## hexagonal PtSn
rev-vdW-DF2 results
unit cell volume (4 atoms): 82.16 Å³

## YCdInO$_{4}$ (R3m, #160)
MACE-MPA-0 (machine-learned potential) results
unit cell volume (hexagonal axes, Z = 3): 328.8 Å³
volume per atom: 15.66 Å³

## In$_{2}$GaAs$_{3}$ (I$\bar{4}$m2, #119)
PBEsol results
unit cell volume (12 atoms): 315.9 Å³

## PdNi (R$\bar{3}$m, #166)
EAM (force field) results
unit cell volume (hexagonal axes, Z = 3): 79.22 Å³
volume per atom: 13.20 Å³

## TiNiAl$_{3}$ (P3m1, #156)
PBEsol results
unit cell volume: 78.53 Å³
number of formula units Z: 1

## Bi$_{4}$Te$_{3}$ (R$\bar{3}$m, #166)
GFN1-xTB (tight binding) results
unit cell volume (hexagonal axes): 1316 Å³
number of formula units Z: 6
volume per atom: 31.33 Å³

## CaNiC$_{2}$ (Amm2, #38)
vdW-DF3-opt1 results
unit cell volume (Z = 2): 97.76 Å³

## LiSn (Imma, #74)
r2SCAN results
unit cell volume (Z = 8): 331.0 Å³

## Chevrel-phase TlMo$_{6}$S$_{8}$
r2SCAN results
unit cell volume (hexagonal axes): 880.6 Å³
number of formula units Z: 3

## RuNiGeSi (P2$_{1}$, #4)
PET-OMat-S (machine-learned potential) results
unit cell volume: 104.0 Å³
number of formula units Z: 2
volume per atom: 13.00 Å³

## Cs2Sn2W3O12 (P213)
r2SCAN results
unit cell volume (Z = 4): 1543 Å³

## YTaO4 (P-4m2)
SevenNet-l3i5 (machine-learned potential) results
unit cell volume: 69.70 Å³
number of formula units Z: 1
volume per atom: 11.62 Å³

## Ca$_{2}$Fe$_{3}$O$_{8}$ (C2, #5)
r2SCAN results
unit cell volume: 299.3 Å³
number of formula units Z: 2
volume per atom: 11.51 Å³

## MnRhAl$_{2}$ (P4/mmm, #123)
r2SCAN results
unit cell volume: 53.64 Å³
number of atoms in the cell: 4

## La2Ni4IrSb3 (P-4m2)
r2SCAN results
unit cell volume: 193.1 Å³
number of formula units Z: 1

## Sr$_{2}$PdC$_{3}$ (P$\bar{3}$m1, #164)
r2SCAN results
unit cell volume (12 atoms): 253.8 Å³

## cubic MnZrF6 (Fm-3m)
AM05 results
unit cell volume: 558.8 Å³
number of atoms in the cell: 32

## NiPdAs$_{4}$ (P2$_{1}$/c, #14)
r2SCAN results
unit cell volume: 204.6 Å³
number of formula units Z: 2
volume per atom: 17.05 Å³

## CdTa$_{2}$N$_{3}$ (P6$_{3}$/mcm, #193)
r2SCAN results
unit cell volume (Z = 4): 270.0 Å³

## LiSr$_{2}$Ge$_{3}$ (Pnnm, #58)
MACE-MPA-0 (machine-learned potential) results
unit cell volume (Z = 4): 610.9 Å³

## SrNaInHg (P4/nmm, #129)
PBE results
unit cell volume (8 atoms): 241.7 Å³
volume per atom: 30.22 Å³

## Sr$_{3}$N$_{2}$ (R$\bar{3}$c, #167)
PBEsol results
unit cell volume (hexagonal axes): 662.6 Å³
number of atoms in the cell: 30

## Y$_{2}$O$_{2}$Te (I4/mmm, #139)
r²SCAN+rVV10 results
unit cell volume: 189.5 Å³
number of formula units Z: 2

## Ti$_{4}$SnPN$_{2}$ (P$\bar{6}$m2, #187)
HSE06 results
unit cell volume (8 atoms): 104.2 Å³